Crystal	Space group	Method	Strongest infrared line [cm-1]	Strongest infrared line's intensity [km/mol]	Total infrared intensity [km/mol]	Highest polar longitudinal frequency [cm-1]
infinite-layer SrFeO2	-	r2SCAN+U and HSE06	296	1373	2665	646
BaIrSbO6	P312, No. 149	r2SCAN and HSE06	435	2401	5929	686
rhombohedral aluminum fluoride	-	r2SCAN	651	514	1474	805
Sr5Ge2N6	C2/c, No. 15	r2SCAN	565	1605	11945	757
Ga3PSe3	Pmn21, No. 31	r2SCAN	279	267	1637	390
pyrite-type zinc disulfide	-	r2SCAN	159	614	703	266
bismuth copper oxysulfide	P4/nmm, No. 129	r2SCAN	100	1284	4106	517
BiCu2GaSe4	I-42m, No. 121	r2SCAN+rVV10 and r2SCAN	229	372	1164	246
C-type neodymium oxide	-	r2SCAN	253	1805	4313	567
A-type lanthanum oxide	-	r2SCAN	186	2049	4763	558
Sr2NiIrO6	P1, No. 1	r2SCAN+U and PBEsol+U	612	1785	9654	758
BiGaO3	Pmc21, No. 26	r2SCAN	268	948	4441	718
TmMoO4F	P21/c, No. 14	r2SCAN	730	1222	4954	998
Sr2CoMoO6	C2/m	r2SCAN+U and HSE06	592	1685	11691	764
Rb4Fe2O5	C2/c, No. 15	r2SCAN+U and HSE06	657	1076	4581	766
strontium lanthanum aluminate	I4mm, No. 107	r2SCAN	442	1676	5807	714